Compound & Symmetry & Case & expt. & Functional & Remark & Result \\
\hline
Hf2La2O7 & P2_1 & - & - & r²SCAN+SOC & - & valence-band spin-splitting energy 8 meV; spin-orbit-induced spin splitting in the conduction band 0.00 meV; SOC-induced spin-splitting parameter α (conduction band) 0.07 eV Å \\
zinc blende CdSe & - & - & band gap = 1.7 eV (sphalerite, 300 K, direct) & HSE06 hybrid DFT & - & calculated band-gap energy 1.5 eV \\
beta-Ga2O3 & C2/m & vacancy of Ga next to a vacancy of O & - & r2SCAN meta-GGA & a lower state of v_Ga–v_O(+2) may be missing; v_Ga–v_O can rearrange into a lower defect & transition level (+2/0) above E_v 0.19 eV \\
SnAu3Ba & P4/nmm & - & - & r2SCAN meta-GGA & - & Ba 5d partial density of states at the Fermi level per eV per Ba atom 0.72; Au 5d partial density of states at the Fermi level per eV per Au atom 0.058; Sn 5s partial density of states at the Fermi level per eV per Sn atom 0.083; Sn 5p partial density of states at the Fermi level per eV per Sn atom 0.42 \\
Na2TiGeO5 & P4/nmm & holes & - & r²SCAN+SOC & - & Seebeck coefficient α for a doping density of 1e+18/cm³ at 300 K 678 μV K⁻¹; Seebeck coefficient α for a doping density of 1e+19/cm³ at 300 K 480 μV K⁻¹; Seebeck coefficient α for a doping density of 1e+20/cm³ at 300 K 283 μV K⁻¹; Seebeck coefficient α for a doping density of 1e+21/cm³ at 300 K 94 μV K⁻¹ \\
Sn3Se2S2 & C2/m & at 300 kelvin & - & r²SCAN+rVV10 & - & median heat-carrier MFP 15 nm; v_median of heat-carrying phonons 1.8 km/s; median phonon scattering time for heat-carrying modes 8.3 ps \\
Ru7Zr4Ge6 & Im-3m & - & - & r2SCAN meta-GGA & - & C11 358 GPa; C12 124 GPa; C44 115 GPa \\
Al2Ga3As4Sb & Cm & - & - & PET-OMAD-S (machine-learned potential) & - & E_form -0.3 eV atom⁻¹ \\
ZnSrO2 & P3_121 & - & - & r²SCAN+D4 & - & lowest optical-branch frequency at the BZ center (negative for an imaginary mode) 46.07 cm-1; orientationally averaged electronic relative permittivity ε_r,∞ 3.636; polarization-averaged long-wavelength refractive index 1.907; refractive index difference n_e − n_o 0.005 \\
BeZnS2(110) surface & Pna2_1 & Zn-terminated, with S beneath, from the bulk band edges & - & HSE06 hybrid DFT & - & CBM depth below vacuum 2.2 eV \\
GdB12(110) surface & Fm-3m & GdB2-terminated, with 5 B beneath & - & r2SCAN meta-GGA & - & workfunction 3.4 eV \\
D023 ZrAl3 & I4/mmm & - & - & r2SCAN meta-GGA & - & bulk modulus B 110 GPa \\
Al3Ru2Ni & P4/mmm & - & - & r2SCAN meta-GGA & - & magnitude of e²qQ/h at the Ru site 11.2 MHz; highest ν_NQR(Ru) 3.37 MHz \\
Zr3CAs & Cmcm & - & - & r2SCAN meta-GGA & - & C11 303 GPa; C12 99.5 GPa; C13 93.0 GPa; C22 217 GPa; C23 112 GPa; C33 306 GPa \\
Zr2PaBa3O9 & P-3m1 & - & - & HSE06 hybrid DFT & - & maximum magnitude of the atomic-sphere moment μ(Pa) 0.74 μ_B \\
VGaO4 & I-4 & holes & - & HSE06+SOC & The holes are so heavy that they may hop rather than move in bands, which the calculation assumes & Seebeck coefficient α for a doping density of 1e+18/cm³ at 600 K 889 μV K⁻¹; Seebeck coefficient α for a doping density of 1e+19/cm³ at 600 K 691 μV K⁻¹; Seebeck coefficient α for a doping density of 1e+20/cm³ at 600 K 492 μV K⁻¹; Seebeck coefficient α for a doping density of 1e+21/cm³ at 600 K 293 μV K⁻¹ \\
BaTeS3 & Pnma & P on S's site, site 8d at 0.12 0.51 0.84 & - & r²SCAN+rVV10 with HSE06 band edges & - & unpaired electron count at charge +3 0.00; unpaired electron count at charge +2 1; unpaired electron count at charge +1 0.00; unpaired electron count at charge 0 1; unpaired electron count at charge -1 0.00 \\
RhCu8 & I4/mmm & - & - & r2SCAN meta-GGA & - & superconducting T_c for a Coulomb pseudopotential of 0.10 0.00 K; superconducting T_c for a Coulomb pseudopotential of 0.16 0.00 K \\
GaAlRe2Si2 & I-4m2 & - & - & HSE06 hybrid DFT & - & E_form -0.5 eV atom⁻¹ \\
MoGe2(100) on a NbB(001) substrate & - & - & - & r²SCAN+rVV10 & - & interfacial work of separation 3.93 J/m2; shortest nearest-neighbour distance across the interface 2.19 Å; contact potential 1.46 eV \\
NbSb3O8 & Pc & at 300 kelvin & - & r2SCAN meta-GGA & - & median heat-carrier MFP 15 nm; v_median of heat-carrying phonons 2.5 km/s; median phonon scattering time for heat-carrying modes 6.6 ps \\
ZrCa2Si4O12 & P2_1/m & - & - & r²SCAN+U, scaled to measurement & - & Mn²⁺ emission energy (r2SCAN+U) 2.17 eV \\
Rb2In7Bi & P-4m2 & - & - & r2SCAN meta-GGA & - & abs. cross section per particle volume (small sphere in water, 400–700 nm) 18 μm²/μm³; abs. cross section per particle volume (small sphere in water, 700–1350 nm) 5.6 μm²/μm³ \\
CuLaO3 & P2_1/c & - & - & r2SCAN meta-GGA & - & energy above the convex hull 130 meV/atom; cohesive energy E_c 5.41 eV atom⁻¹; calculated density 5.55 g cm⁻³ \\
BaCu2Ni & R3m & on the lattice of BaIr2Ni & - & r²SCAN+SOC & - & near-Fermi-level density of states (DOS, window half-width ≈ 0.2 eV) 0.572 states/eV per atom; ⟨v_F⟩ 4.828 10⁵ m/s \\
film of Au(001) on lithium niobate-type LiNbO3(11−20) & - & - & - & r²SCAN+rVV10 & this method failed a lab check: a work of adhesion's change between two substrates & interfacial work of separation 0.680 J/m2; work of adhesion (lesser of the work of separation and twice the metal surface energy) 0.679 J/m2; θ_c 121 deg \\
Al2Zn2S5 & P2_1 & at 300 kelvin & - & r2SCAN meta-GGA & - & 50% quantile of the κ_L-weighted phonon frequency distribution 40 cm-1; 90% quantile of the κ_L-weighted phonon frequency distribution 72 cm-1 \\
Mg6Pd2Au & P42/mnm & - & - & r2SCAN meta-GGA & - & real permittivity ε′ at 633 nm -17; imaginary part of the dielectric function at 633 nm 12 \\
Y3VO5(OH)3 & P21/m & - & - & r²SCAN+U & - & effective valence band density of states (300 K) 1.2e+21 cm⁻³; spacing between the uppermost valence band and the next one of like spin 0.00 eV; energy offset to the valence-band maximum of the other spin channel 1.92 eV \\
WVSe3Te & P3m1 & at the lattice parameters of TaWSe3Te & - & rVV10 & - & lowest optical-branch frequency at the BZ center (negative for an imaginary mode) 17.78 cm-1 \\
CuNiCa2 & Amm2 & - & - & r2SCAN meta-GGA & - & intraband plasma frequency 3.86 eV; root-mean-square Fermi velocity 5.64 ×10⁵ m/s; λ × ρ_0 19.6 ×10⁻¹⁶ Ω m²; smallest principal plasma frequency 2.80 eV; largest principal value of ω_p 4.94 eV; product of bulk resistivity and mean free path (ρ_0λ) along the optimal axis 12.2 ×10⁻¹⁶ Ω m² \\
Sn4PtPdBa2 & Amm2 & - & - & r2SCAN meta-GGA & - & C11 90.8 GPa; C12 60.5 GPa; C13 32.4 GPa; C22 104 GPa; C23 36.0 GPa; C33 68.7 GPa \\